First-principles data

Sr$_{4}$Ca$_{2}$P$_{3}$At$_{3}$ (C2/m, no. 12) by PBEsol → cell volume (24 atoms) 791.4 Å³